DFT results

formula & symmetry & system & method & result \\
\hline
(110)-oriented HgZn3Se4 surface & Pmn2_1 & outermost layer Se, subsurface Zn and Se, from the bulk band edges & r2SCAN+rVV10 & surface electron affinity χ 4.63 eV \\
EuTiO3Cl & - & (100) surface slab, around 9 angstroms thick, outermost oxygen swapped out for selenium & HSE12 & electron affinity χ 5.45 eV \\
(001)-oriented C4H8Cl2NpO3 surface & C2/c & outermost layer HCl, subsurface H, from the bulk band edges & r2SCAN+rVV10 & surface electron affinity χ 6.18 eV \\
(100)-oriented cubic antiperovskite Na3OCl surface & - & outermost layer Na2O, subsurface NaCl, from the bulk band edges & hybrid DFT (HSE06) & surface electron affinity χ 1.47 eV \\
Ca2NBr & R-3m & (11-20) surface, 7.3 Å film & rSCAN & surface electron affinity χ 1.71 eV \\
gudmundite (FeSbS) & - & (001)-oriented surface, outermost layer Sb, subsurface S, from the bulk band edges & DFT (r2SCAN) & surface electron affinity χ 3.98 eV \\
(011)-oriented K2PdS2 surface & Immm & outermost layer K, subsurface S, from the bulk band edges & hybrid DFT (HSE06) & surface electron affinity χ 1.86 eV \\
(11-20)-oriented BaSn3O4 surface & P-62c & outermost layer a half layer of Sn, subsurface a half layer of O, a half layer of Sn and BaO, from the bulk band edges & DFT (r2SCAN) & surface electron affinity χ 2.06 eV \\
(112)-oriented LaY(AsO4)2 surface & I-4 & outermost layer O, subsurface 2 O, from the bulk band edges & DFT (r2SCAN) & surface electron affinity χ 2.78 eV \\
(001)-oriented CuRhSnS4 surface & Imma & outermost layer 2 S, subsurface 2 Sn, from the bulk band edges & DFT (r2SCAN) & surface electron affinity χ 4.56 eV \\
(001)-oriented BaIn2Se4 surface & Fddd & outermost layer a half layer of Ba, subsurface Se, from the bulk band edges & hybrid DFT (HSE06) & surface electron affinity χ 2.07 eV \\
(001)-oriented Ge2SeS surface & P2_1/m & outermost layer Ge, subsurface Se, from the bulk band edges & r2SCAN+rVV10 & surface electron affinity χ 3.69 eV \\
(11-20)-oriented Ga4AlP3As2 surface & R3m & 5.9 Å slab & optB88-vdW & surface electron affinity χ 5.06 eV \\
GdLuO3 & Pnma & (001) surface, 11.2 Å film & HISS & surface electron affinity χ 1.71 eV \\
(100)-oriented Gd2GeO5 surface & Pnma & outermost layer Ge, subsurface O, a half layer of O, a half layer of O and Gd, from the bulk band edges & DFT (r2SCAN) & surface electron affinity χ 2.21 eV \\
(001)-oriented Y2S3 surface & Pnma & outermost layer Y, subsurface S, from the bulk band edges & DFT (r2SCAN) & surface electron affinity χ 3.66 eV \\